Calculated properties

compound  symmetry  case  method  remark  result
Ru(0001)/1L GaSe contact  -  -  r2SCAN+rVV10  -  rigid work of separation 1.176 J m-2; interlayer distance 2.351 angstrom; work function Φ of the contact 5.069 eV; ΔE_vac on adding the sheet -0.818 eV
intermetallic Li9Al4Sn5  #164  -  DFT (r2SCAN)  -  real part ε1 of the complex permittivity for 633 nm light 7.9; imaginary part of the relative permittivity at 633 nm 24
FeMnBiSrO6  #146  -  r2SCAN+U  -  m(Mn) 2.77 Bohr magnetons; m(Fe) 3.93 Bohr magnetons
zirconium tantalum niobium oxide Zr2Ta5NbO12  #1  -  AM05  doubtful: it includes the strain energy of another functional's geometry  excess enthalpy over a mechanical mixture of R-3 ZrNb3O6 and R-3 ZrTa3O6 -1.938 meV per atom
yttrium rhodium carbide YRhC2  #38  -  DFT (r2SCAN)  -  dNN(C–C) 1.34 angstrom; nearest-neighbour bond length d(Rh–C) 2.06 angstrom; nearest-neighbour bond length d(Y–C) 2.71 angstrom
rubidium actinium bismuth sulfide Rb3Ac2BiS6  #12  Mg-on-Ac substitution (Mg_Ac), at the allowed chemical potentials that minimize its formation energy  r2SCAN+rVV10 with HSE06 band edges  further charges may be stable  formation energy with the Fermi level at midgap 0.27 eV
Zn2Rb2AsP  #187  -  r2SCAN+rVV10  -  energy separation between the two highest valence bands 0.00 eV
sodium manganese gallium oxide Na3MnGa3O8  #166  -  r2SCAN+U  -  CBM effective mass 1.70 m_0
GaAlLi2S3Se  #1  -  r2SCAN+D3(BJ)-ATM  -  harmonic mean of the directional hole effective masses 0.684 m_0; highest Gamma-point phonon wavenumber of the calculated cell 439.2 cm⁻¹; excess enthalpy over a mechanical mixture of C2 Li2Ga2S3Se and C2 Li2Al2S3Se 0.820 meV per atom
Al3ScS4F4  #156  fixed Al3GaS4F4 cell  HSEsol  -  theoretical bandgap 4.66 eV
intermetallic TiW2Re(2 1 0) surface  #216  -  DFT (r2SCAN)  -  E_surf 3.65 J m-2
Na2K4TeO6  #14  electrons as charge carriers  HSE06+SOC  -  thermopower at 900 K for a doping level of 1e+18 cm⁻³ -532 uV/K; thermopower at 900 K for a doping level of 1e+19 cm⁻³ -336 uV/K; thermopower at 900 K for a doping level of 1e+20 cm⁻³ -155 uV/K
C13H15N3S  #9  -  r2SCAN+rVV10  -  mean atomic volume 9.2 Å3/atom
intermetallic Co3PdPt4  #65  -  DFT (r2SCAN)  -  bulk modulus 214 GPa
Ga3Cu3Te4Se2  #5  -  r2SCAN+rVV10 shifted to the HSE06 gap  -  theoretical blueshift of the absorption onset from the bandgap 0.06 eV; direct absorption edge (α = 10 μm⁻¹) 2.26 eV; α_direct at λ = 589 nm 7.2 per μm; theoretical maximum power conversion efficiency of a 0.5 μm thick solar cell from direct absorption 31.2 %
ordered InSb0.2As0.8  #139  P = 1 GPa  DFT-PBEsol  -  theoretical bandgap 0.00 eV